Simulation summary

* Sc$_{4}$Ni$_{2}$PtAu (#166): r²SCAN unscreened free-carrier plasma energy ħω_p 4.75 eV, lowest plasmon frequency 12.48 eV, plasmonic FOM (−Re ε/Im ε) at 633 nm 0.23, fraction of incident sunlight absorbed by an opaque specimen 39 %, T$_{lum}$ (film thickness 10 nm) 48 %, hyperbolic spectral bandwidth Δ(ħω) 0.00 eV
* Yb$_{5}$Pb$_{3}$ (#193): r²SCAN unscreened free-carrier plasma energy ħω_p 1.22 eV, smallest principal value of unscreened ħω_p 1.02 eV, lowest plasmon frequency 11.56 eV, fraction of incident sunlight absorbed by an opaque specimen 53 %, T$_{lum}$ (film thickness 10 nm) 27 %, hyperbolic spectral bandwidth Δ(ħω) 0.00 eV
* Ba$_{3}$In$_{2}$Sn$_{2}$ (#12): r²SCAN unscreened free-carrier plasma energy ħω_p 2.14 eV, smallest principal value of unscreened ħω_p 1.36 eV, lowest plasmon frequency 9.71 eV, fraction of incident sunlight absorbed by an opaque specimen 57 %, T$_{lum}$ (film thickness 10 nm) 30 %, hyperbolic spectral bandwidth Δ(ħω) 0.00 eV
* Ta3Ni4 (I4/mmm): r²SCAN unscreened free-carrier plasma energy ħω_p 4.06 eV, smallest principal value of unscreened ħω_p 2.64 eV, fraction of incident sunlight absorbed by an opaque specimen 45 %, T$_{lum}$ (film thickness 10 nm) 14 %, mean interband ε″ (800–2500 nm) 24
* LaPd5Al2 (Immm): r²SCAN unscreened free-carrier plasma energy ħω_p 4.34 eV, smallest principal value of unscreened ħω_p 3.61 eV, lowest plasmon frequency 22.56 eV, plasmonic FOM (−Re ε/Im ε) at 633 nm 0.08, fraction of incident sunlight absorbed by an opaque specimen 40 %, T$_{lum}$ (film thickness 10 nm) 21 %
* VMnAlC (#164): r²SCAN unscreened free-carrier plasma energy ħω_p 3.41 eV, smallest principal value of unscreened ħω_p 2.06 eV, lowest plasmon frequency 13.39 eV, fraction of incident sunlight absorbed by an opaque specimen 49 %, T$_{lum}$ (film thickness 10 nm) 24 %, hyperbolic spectral bandwidth Δ(ħω) 0.00 eV
* Y$_{5}$NiS$_{4}$ (#12): r²SCAN unscreened free-carrier plasma energy ħω_p 2.53 eV, smallest principal value of unscreened ħω_p 1.79 eV, lowest plasmon frequency 17.05 eV, plasmonic FOM (−Re ε/Im ε) at 633 nm 0.23, fraction of incident sunlight absorbed by an opaque specimen 51 %, T$_{lum}$ (film thickness 10 nm) 54 %
* Au4In3Ga4 (Immm): r²SCAN unscreened free-carrier plasma energy ħω_p 6.37 eV, smallest principal value of unscreened ħω_p 5.46 eV, lowest plasmon frequency 10.57 eV, plasmonic FOM (−Re ε/Im ε) at 633 nm 1.1, fraction of incident sunlight absorbed by an opaque specimen 20 %, T$_{lum}$ (film thickness 10 nm) 16 %
* Cu$_{15}$Al$_{4}$Sn (#123): r²SCAN unscreened free-carrier plasma energy ħω_p 7.64 eV, smallest principal value of unscreened ħω_p 6.80 eV, lowest plasmon frequency 16.38 eV, plasmonic FOM (−Re ε/Im ε) at 633 nm 1.3, fraction of incident sunlight absorbed by an opaque specimen 23 %, T$_{lum}$ (film thickness 10 nm) 40 %
* BaPdPtAl (#160): r²SCAN unscreened free-carrier plasma energy ħω_p 4.41 eV, smallest principal value of unscreened ħω_p 2.65 eV, lowest plasmon frequency 23.24 eV, plasmonic FOM (−Re ε/Im ε) at 633 nm 0.45, fraction of incident sunlight absorbed by an opaque specimen 40 %, T$_{lum}$ (film thickness 10 nm) 41 %
* TaV2Ru3 (P4/mmm): r²SCAN unscreened free-carrier plasma energy ħω_p 4.34 eV, smallest principal value of unscreened ħω_p 2.47 eV, lowest plasmon frequency 10.41 eV, fraction of incident sunlight absorbed by an opaque specimen 37 %, T$_{lum}$ (film thickness 10 nm) 9 %, hyperbolic spectral bandwidth Δ(ħω) 0.00 eV
* Mn$_{3}$SnN antiperovskite: r²SCAN unscreened free-carrier plasma energy ħω_p 2.70 eV, lowest plasmon frequency 15.56 eV, plasmonic FOM (−Re ε/Im ε) at 633 nm 0.09, fraction of incident sunlight absorbed by an opaque specimen 45 %, T$_{lum}$ (film thickness 10 nm) 29 %, mean interband ε″ (800–2500 nm) 39
* Mg$_{2}$ZrPt$_{9}$ (#123): r²SCAN unscreened free-carrier plasma energy ħω_p 4.78 eV, smallest principal value of unscreened ħω_p 3.96 eV, lowest plasmon frequency 21.21 eV, fraction of incident sunlight absorbed by an opaque specimen 38 %, T$_{lum}$ (film thickness 10 nm) 11 %, hyperbolic spectral bandwidth Δ(ħω) 0.00 eV
* LiAmSe2 (R-3m): r²SCAN unscreened free-carrier plasma energy ħω_p 2.15 eV, smallest principal value of unscreened ħω_p 1.49 eV, lowest plasmon frequency 1.17 eV, width of the transparency window above the plasmon 0.00 eV, fraction of incident sunlight absorbed by an opaque specimen 76 %, T$_{lum}$ (film thickness 10 nm) 65 %
* AgGa$_{5}$ (#65): r²SCAN unscreened free-carrier plasma energy ħω_p 10.05 eV, smallest principal value of unscreened ħω_p 9.67 eV, lowest plasmon frequency 13.59 eV, plasmonic FOM (−Re ε/Im ε) at 633 nm 2.1, fraction of incident sunlight absorbed by an opaque specimen 11 %, T$_{lum}$ (film thickness 10 nm) 10 %
* tetragonal InRhNi2B (P4/mmm, no. 123): r²SCAN unscreened free-carrier plasma energy ħω_p 4.11 eV, smallest principal value of unscreened ħω_p 3.70 eV, lowest plasmon frequency 15.13 eV, plasmonic FOM (−Re ε/Im ε) at 633 nm 0.06, fraction of incident sunlight absorbed by an opaque specimen 46 %, T$_{lum}$ (film thickness 10 nm) 31 %
* Ca$_{5}$Cu$_{2}$Sn (#140): r²SCAN unscreened free-carrier plasma energy ħω_p 1.84 eV, lowest plasmon frequency 10.56 eV, plasmonic FOM (−Re ε/Im ε) at 633 nm 0.40, fraction of incident sunlight absorbed by an opaque specimen 44 %, T$_{lum}$ (film thickness 10 nm) 38 %, hyperbolic spectral bandwidth Δ(ħω) 0.00 eV
* ordered Mg$_{0.75}$Cd$_{0.25}$ (#194): r²SCAN unscreened free-carrier plasma energy ħω_p 6.10 eV, smallest principal value of unscreened ħω_p 5.90 eV, lowest plasmon frequency 10.42 eV, plasmonic FOM (−Re ε/Im ε) at 633 nm 1.6, fraction of incident sunlight absorbed by an opaque specimen 15 %, T$_{lum}$ (film thickness 10 nm) 17 %
* CrMnNiGa (#216): r²SCAN unscreened free-carrier plasma energy ħω_p 3.68 eV, lowest plasmon frequency 15.58 eV, fraction of incident sunlight absorbed by an opaque specimen 51 %, T$_{lum}$ (film thickness 10 nm) 28 %, mean interband ε″ (800–2500 nm) 18
* Ta$_{3}$C$_{2}$ (#166): r²SCAN unscreened free-carrier plasma energy ħω_p 5.31 eV, smallest principal value of unscreened ħω_p 4.57 eV, lowest plasmon frequency 22.83 eV, fraction of incident sunlight absorbed by an opaque specimen 42 %, T$_{lum}$ (film thickness 10 nm) 22 %, hyperbolic spectral bandwidth Δ(ħω) 0.00 eV
* ordered SrIn$_{1.5}$Ga$_{2}$Al$_{0.5}$ (#115): r²SCAN unscreened free-carrier plasma energy ħω_p 4.21 eV, smallest principal value of unscreened ħω_p 2.07 eV, lowest plasmon frequency 12.02 eV, fraction of incident sunlight absorbed by an opaque specimen 38 %, T$_{lum}$ (film thickness 10 nm) 16 %, hyperbolic spectral bandwidth Δ(ħω) 0.22 eV
* La2NiPd3Ga2 (P3m1): r²SCAN unscreened free-carrier plasma energy ħω_p 4.73 eV, smallest principal value of unscreened ħω_p 3.26 eV, lowest plasmon frequency 12.25 eV, plasmonic FOM (−Re ε/Im ε) at 633 nm 0.08, fraction of incident sunlight absorbed by an opaque specimen 40 %, T$_{lum}$ (film thickness 10 nm) 36 %
* D88 Zr$_{5}$Si$_{3}$: r²SCAN unscreened free-carrier plasma energy ħω_p 2.82 eV, smallest principal value of unscreened ħω_p 2.43 eV, lowest plasmon frequency 17.41 eV, fraction of incident sunlight absorbed by an opaque specimen 47 %, T$_{lum}$ (film thickness 10 nm) 23 %, hyperbolic spectral bandwidth Δ(ħω) 0.00 eV
* MgTi$_{5}$Mn$_{4}$ (#123): r²SCAN unscreened free-carrier plasma energy ħω_p 3.00 eV, smallest principal value of unscreened ħω_p 1.99 eV, lowest plasmon frequency 15.42 eV, fraction of incident sunlight absorbed by an opaque specimen 43 %, T$_{lum}$ (film thickness 10 nm) 19 %, hyperbolic spectral bandwidth Δ(ħω) 0.00 eV
* Sc$_{4}$CSe$_{3}$ (#139): r²SCAN unscreened free-carrier plasma energy ħω_p 3.80 eV, smallest principal value of unscreened ħω_p 2.75 eV, lowest plasmon frequency 1.50 eV, width of the transparency window above the plasmon 0.00 eV, fraction of incident sunlight absorbed by an opaque specimen 61 %, T$_{lum}$ (film thickness 10 nm) 61 %
* BaRhBi2 (Cmcm): r²SCAN+rVV10 unscreened free-carrier plasma energy ħω_p 3.16 eV, smallest principal value of unscreened ħω_p 2.16 eV, lowest plasmon frequency 11.58 eV, plasmonic FOM (−Re ε/Im ε) at 633 nm 0.05, fraction of incident sunlight absorbed by an opaque specimen 48 %, T$_{lum}$ (film thickness 10 nm) 34 %
* Mg$_{2}$Ag$_{5}$Sn$_{2}$ (#38): r²SCAN unscreened free-carrier plasma energy ħω_p 5.59 eV, smallest principal value of unscreened ħω_p 5.41 eV, lowest plasmon frequency 10.18 eV, plasmonic FOM (−Re ε/Im ε) at 633 nm 0.73, fraction of incident sunlight absorbed by an opaque specimen 28 %, T$_{lum}$ (film thickness 10 nm) 18 %
* YRuGa$_{5}$ (#123): r²SCAN unscreened free-carrier plasma energy ħω_p 4.96 eV, smallest principal value of unscreened ħω_p 4.71 eV, lowest plasmon frequency 14.83 eV, plasmonic FOM (−Re ε/Im ε) at 633 nm 0.02, fraction of incident sunlight absorbed by an opaque specimen 42 %, T$_{lum}$ (film thickness 10 nm) 25 %
* Sr$_{2}$Au$_{4}$Sn$_{3}$Sb (#115): r²SCAN unscreened free-carrier plasma energy ħω_p 4.41 eV, smallest principal value of unscreened ħω_p 3.31 eV, lowest plasmon frequency 11.65 eV, plasmonic FOM (−Re ε/Im ε) at 633 nm 0.36, fraction of incident sunlight absorbed by an opaque specimen 38 %, T$_{lum}$ (film thickness 10 nm) 35 %
* Sc$_{3}$SiC$_{3}$ (#63): r²SCAN unscreened free-carrier plasma energy ħω_p 2.55 eV, smallest principal value of unscreened ħω_p 1.61 eV, lowest plasmon frequency 12.54 eV, fraction of incident sunlight absorbed by an opaque specimen 61 %, T$_{lum}$ (film thickness 10 nm) 38 %, hyperbolic spectral bandwidth Δ(ħω) 0.20 eV
* Y$_{2}$PdGa (#38): r²SCAN unscreened free-carrier plasma energy ħω_p 3.03 eV, smallest principal value of unscreened ħω_p 2.12 eV, lowest plasmon frequency 13.03 eV, plasmonic FOM (−Re ε/Im ε) at 633 nm 0.17, fraction of incident sunlight absorbed by an opaque specimen 42 %, T$_{lum}$ (film thickness 10 nm) 33 %
* Pd$_{2}$Cu$_{2}$Au$_{7}$ (#71): r²SCAN unscreened free-carrier plasma energy ħω_p 6.15 eV, smallest principal value of unscreened ħω_p 5.38 eV, plasmonic FOM (−Re ε/Im ε) at 633 nm 0.48, fraction of incident sunlight absorbed by an opaque specimen 32 %, T$_{lum}$ (film thickness 10 nm) 32 %, hyperbolic spectral bandwidth Δ(ħω) 0.00 eV